First-principles data

HSE06 + spin-orbit coupling gives free holes in rhombohedral Ba₄PdO₆ [R-3c] a Seebeck coefficient at 900 K (doping 1e+18 per cm³) of 703 μV/K, a Seebeck coefficient at 900 K (doping 1e+19 per cm³) of 505 μV/K, a Seebeck coefficient at 900 K (doping 1e+20 per cm³) of 311 μV/K and a Seebeck coefficient at 900 K (doping 1e+21 per cm³) of 144 μV/K. HSE06 + spin-orbit coupling predicts that free holes in orthorhombic Mg₃WN₄ [Pmn2₁] has a Seebeck coefficient at 900 K (doping 1e+18 per cm³) of 844 μV/K, a Seebeck coefficient at 900 K (doping 1e+19 per cm³) of 646 μV/K, a Seebeck coefficient at 900 K (doping 1e+20 per cm³) of 448 μV/K and a Seebeck coefficient at 900 K (doping 1e+21 per cm³) of 254 μV/K. HSE06 + spin-orbit coupling predicts that conduction-band electrons in monoclinic CsAu(NH₃) [C2/c] has a Seebeck coefficient at 900 K (doping 1e+18 per cm³) of -618 μV/K, a Seebeck coefficient at 900 K (doping 1e+19 per cm³) of -470 μV/K, a Seebeck coefficient at 900 K (doping 1e+20 per cm³) of -275 μV/K and a Seebeck coefficient at 900 K (doping 1e+21 per cm³) of -102 μV/K. HSE06 + spin-orbit coupling gives conduction-band electrons in monoclinic Li₂SeO₄·H₂O [P2₁] a Seebeck coefficient at 900 K (doping 1e+18 per cm³) of -585 μV/K, a Seebeck coefficient at 900 K (doping 1e+19 per cm³) of -387 μV/K, a Seebeck coefficient at 900 K (doping 1e+20 per cm³) of -198 μV/K and a Seebeck coefficient at 900 K (doping 1e+21 per cm³) of -55 μV/K. HSE06 + spin-orbit coupling predicts that free holes in monoclinic Na₂CS₃ [C2/c] has a Seebeck coefficient at 900 K (doping 1e+18 per cm³) of 746 μV/K, a Seebeck coefficient at 900 K (doping 1e+19 per cm³) of 548 μV/K, a Seebeck coefficient at 900 K (doping 1e+20 per cm³) of 350 μV/K and a Seebeck coefficient at 900 K (doping 1e+21 per cm³) of 154 μV/K. HSE06 + spin-orbit coupling gives conduction-band electrons in orthorhombic AlOCl [Pmmn] a Seebeck coefficient at 900 K (doping 1e+18 per cm³) of -515 μV/K, a Seebeck coefficient at 900 K (doping 1e+19 per cm³) of -319 μV/K and a Seebeck coefficient at 900 K (doping 1e+20 per cm³) of -141 μV/K. r2SCAN + spin-orbit coupling gives conduction-band electrons in tetragonal Cu₄TiTe₄ [I-42m] (remark: The undoped crystal's own electrons and holes change the coefficient by 10 μV/K or more up to 10¹⁹ per cm³ at 900 K, and the second set's often at heavier doping and lower temperature too. Those values hang on the gap, and on giving electrons and holes the same relaxation time. r2SCAN usually makes a gap too narrow. HSE06 gives these bands a gap of 1.47 eV) a Seebeck coefficient at 900 K (doping 1e+18 per cm³) of -183 μV/K, a Seebeck coefficient at 900 K (doping 1e+19 per cm³) of -542 μV/K, a Seebeck coefficient at 900 K (doping 1e+20 per cm³) of -370 μV/K and a Seebeck coefficient at 900 K (doping 1e+21 per cm³) of -190 μV/K. HSE06 + spin-orbit coupling gives electrons in half-Heusler YNiBi [F-43m] a Seebeck coefficient at 900 K (doping 1e+18 per cm³) of -20 μV/K, a Seebeck coefficient at 900 K (doping 1e+19 per cm³) of -46 μV/K, a Seebeck coefficient at 900 K (doping 1e+20 per cm³) of -206 μV/K and a Seebeck coefficient at 900 K (doping 1e+21 per cm³) of -123 μV/K. HSE06 predicts that holes in Pr(OH)3 [P63/m] has a Seebeck coefficient at 900 K (doping 1e+18 per cm³) of 719 μV/K, a Seebeck coefficient at 900 K (doping 1e+19 per cm³) of 521 μV/K, a Seebeck coefficient at 900 K (doping 1e+20 per cm³) of 326 μV/K and a Seebeck coefficient at 900 K (doping 1e+21 per cm³) of 159 μV/K. HSE06 + spin-orbit coupling gives free holes in tetragonal Cd(BH₄)₂ [P4₂nm] a Seebeck coefficient at 900 K (doping 1e+18 per cm³) of 830 μV/K, a Seebeck coefficient at 900 K (doping 1e+19 per cm³) of 631 μV/K, a Seebeck coefficient at 900 K (doping 1e+20 per cm³) of 434 μV/K and a Seebeck coefficient at 900 K (doping 1e+21 per cm³) of 240 μV/K. HSE06 + spin-orbit coupling predicts that free holes in monoclinic Y₄SnTe₄ [C2/m] has a Seebeck coefficient at 900 K (doping 1e+18 per cm³) of -54 μV/K, a Seebeck coefficient at 900 K (doping 1e+19 per cm³) of -51 μV/K, a Seebeck coefficient at 900 K (doping 1e+20 per cm³) of -16 μV/K and a Seebeck coefficient at 900 K (doping 1e+21 per cm³) of 44 μV/K. r2SCAN + spin-orbit coupling gives conduction-band electrons in rhombohedral Ba₂SrWO₆ [R-3] a Seebeck coefficient at 900 K (doping 1e+18 per cm³) of -734 μV/K, a Seebeck coefficient at 900 K (doping 1e+19 per cm³) of -536 μV/K, a Seebeck coefficient at 900 K (doping 1e+20 per cm³) of -339 μV/K and a Seebeck coefficient at 900 K (doping 1e+21 per cm³) of -152 μV/K. r2SCAN + spin-orbit coupling predicts that holes in Zn2Ti3O8 [C2/m] has a Seebeck coefficient at 900 K (doping 1e+18 per cm³) of 816 μV/K, a Seebeck coefficient at 900 K (doping 1e+19 per cm³) of 618 μV/K, a Seebeck coefficient at 900 K (doping 1e+20 per cm³) of 419 μV/K and a Seebeck coefficient at 900 K (doping 1e+21 per cm³) of 222 μV/K. HSE06 + spin-orbit coupling gives conduction-band electrons in monoclinic Sn₂SiF₈ [C2/m] a Seebeck coefficient at 900 K (doping 1e+18 per cm³) of -759 μV/K, a Seebeck coefficient at 900 K (doping 1e+19 per cm³) of -560 μV/K, a Seebeck coefficient at 900 K (doping 1e+20 per cm³) of -362 μV/K and a Seebeck coefficient at 900 K (doping 1e+21 per cm³) of -160 μV/K. HSE06 + spin-orbit coupling gives holes in BPS4 [I222] a Seebeck coefficient at 900 K (doping 1e+18 per cm³) of 755 μV/K, a Seebeck coefficient at 900 K (doping 1e+19 per cm³) of 557 μV/K, a Seebeck coefficient at 900 K (doping 1e+20 per cm³) of 359 μV/K and a Seebeck coefficient at 900 K (doping 1e+21 per cm³) of 164 μV/K. r2SCAN + spin-orbit coupling predicts that free holes in tetragonal Sr₅Bi₂OS [P4/mmm] (remark: The undoped crystal's own electrons and holes change the coefficient by 10 μV/K or more up to 10¹⁸ per cm³ at 900 K, and the second set's often at heavier doping and lower temperature too. Those values hang on the gap, and on giving electrons and holes the same relaxation time. r2SCAN usually makes a gap too narrow) has a Seebeck coefficient at 900 K (doping 1e+18 per cm³) of 404 μV/K, a Seebeck coefficient at 900 K (doping 1e+19 per cm³) of 281 μV/K and a Seebeck coefficient at 900 K (doping 1e+20 per cm³) of 110 μV/K. r2SCAN + spin-orbit coupling gives conduction-band electrons in monoclinic InGaAl₂O₆ [C2/c] a Seebeck coefficient at 900 K (doping 1e+18 per cm³) of -504 μV/K, a Seebeck coefficient at 900 K (doping 1e+19 per cm³) of -309 μV/K and a Seebeck coefficient at 900 K (doping 1e+20 per cm³) of -134 μV/K. HSE06 + spin-orbit coupling predicts that conduction-band electrons in monoclinic ScNbS₄ [C2/m] has a Seebeck coefficient at 900 K (doping 1e+18 per cm³) of -46 μV/K, a Seebeck coefficient at 900 K (doping 1e+19 per cm³) of -120 μV/K, a Seebeck coefficient at 900 K (doping 1e+20 per cm³) of -232 μV/K and a Seebeck coefficient at 900 K (doping 1e+21 per cm³) of -88 μV/K. HSE06 + spin-orbit coupling gives free holes in rhombohedral Bi₃ScS₆ [R-3] a Seebeck coefficient at 900 K (doping 1e+18 per cm³) of 769 μV/K, a Seebeck coefficient at 900 K (doping 1e+19 per cm³) of 571 μV/K, a Seebeck coefficient at 900 K (doping 1e+20 per cm³) of 373 μV/K and a Seebeck coefficient at 900 K (doping 1e+21 per cm³) of 175 μV/K. r2SCAN + spin-orbit coupling predicts that free holes in cubic NaAsF₆ [Fm-3m] (remark: The holes are so heavy that they may hop rather than move in bands, which the calculation assumes) has a Seebeck coefficient at 900 K (doping 1e+18 per cm³) of 912 μV/K, a Seebeck coefficient at 900 K (doping 1e+19 per cm³) of 713 μV/K, a Seebeck coefficient at 900 K (doping 1e+20 per cm³) of 515 μV/K and a Seebeck coefficient at 900 K (doping 1e+21 per cm³) of 316 μV/K. r2SCAN + spin-orbit coupling gives free holes in triclinic Nb₂MoO₈ [P1] a Seebeck coefficient at 900 K (doping 1e+18 per cm³) of 788 μV/K, a Seebeck coefficient at 900 K (doping 1e+19 per cm³) of 590 μV/K, a Seebeck coefficient at 900 K (doping 1e+20 per cm³) of 392 μV/K and a Seebeck coefficient at 900 K (doping 1e+21 per cm³) of 199 μV/K. HSE06 + spin-orbit coupling predicts that free holes in Zn₂SiO₄ phase III has a Seebeck coefficient at 900 K (doping 1e+18 per cm³) of 807 μV/K, a Seebeck coefficient at 900 K (doping 1e+19 per cm³) of 609 μV/K, a Seebeck coefficient at 900 K (doping 1e+20 per cm³) of 411 μV/K and a Seebeck coefficient at 900 K (doping 1e+21 per cm³) of 222 μV/K. r2SCAN + spin-orbit coupling predicts that holes in AgZnPS4 [I-4] has a Seebeck coefficient at 900 K (doping 1e+18 per cm³) of 788 μV/K, a Seebeck coefficient at 900 K (doping 1e+19 per cm³) of 590 μV/K, a Seebeck coefficient at 900 K (doping 1e+20 per cm³) of 392 μV/K and a Seebeck coefficient at 900 K (doping 1e+21 per cm³) of 204 μV/K. r2SCAN + spin-orbit coupling gives holes in BiIn3S4 [Cc] (remark: The undoped crystal's own electrons and holes change the coefficient by 10 μV/K or more up to 10¹⁸ per cm³ at 600 K and up to 10¹⁹ at 900 K, and the second set's often at heavier doping and lower temperature too. Those values, of which some even have their sign reversed, hang on the gap, and on giving electrons and holes the same relaxation time. r2SCAN usually makes a gap too narrow. HSE06 gives these bands a gap of 1.05 eV) a Seebeck coefficient at 900 K (doping 1e+18 per cm³) of -275 μV/K, a Seebeck coefficient at 900 K (doping 1e+19 per cm³) of 437 μV/K, a Seebeck coefficient at 900 K (doping 1e+20 per cm³) of 319 μV/K and a Seebeck coefficient at 900 K (doping 1e+21 per cm³) of 125 μV/K.